Calculated properties

Na2I3Br (space group C2/m) by DFT (PBEsol) (remark: doubtful) => β of the conventional cell 108.2 °
TaTiVSnS8 (space group P2/m) by r2SCAN+D3(BJ) => formation energy -1.09 eV per atom
PmTbIn2Te4 (space group P2/m) by r2SCAN+rVV10 => mean Bader basin volume (Pm) 20.8 Å³, mean Bader basin volume (Tb) 18.7 Å³, mean Bader basin volume (In) 29.4 Å³, mean Bader basin volume (Te) 43.1 Å³
Ba3Fe2TiO9 (space group P-3m1) by HSE06 hybrid DFT => theoretical band gap 1.57 eV